Computed values

zinc-blende FeN in F-43m by PBEsol → unit cell volume (8 atoms) 72.72 Å³
AgHgInTe3 in Cm by LDA → unit cell volume (Z = 2) 386.7 Å³, volume per atom 32.23 Å³
Pb₃UO₆ in C2/c by PBEsol → unit cell volume (Z = 8) 1417 Å³, volume per atom 17.71 Å³
Sr₂Hg₃Al in P-6m2 by r2SCAN → unit cell volume 168.1 Å³, number of atoms in the cell 6, volume per atom 28.02 Å³
CuCd₂GaTeS₃ in Cm by PBEsol → unit cell volume (Z = 2) 374.0 Å³
Sn₂S₃Se in Pmc2₁ by PBE+D3(BJ) → unit cell volume (12 atoms) 281.3 Å³, volume per atom 23.44 Å³
Zr₃Si₂B₄ in Cmmm by PBE → unit cell volume (18 atoms) 219.4 Å³
ScTaPd2Si2 in R3m by BLYP → unit cell volume (hexagonal axes) 339.4 Å³, number of atoms in the cell 18
lanthanum monogermanide in Cmcm by PET-OMat-S (machine-learned potential) → unit cell volume 433.3 Å³, number of atoms in the cell 16, volume per atom 27.08 Å³
AlSiS3 in P-31m by BEEF-vdW → unit cell volume 195.7 Å³, number of atoms in the cell 10
RbBa₂O(PO₄) in I4/mcm by r2SCAN → unit cell volume 616.0 Å³, number of formula units Z 4
W₂S₃O₃ in Fmmm by PET-MAD-S 1.6 (machine-learned potential) → unit cell volume 602.0 Å³, number of atoms in the cell 32, volume per atom 18.81 Å³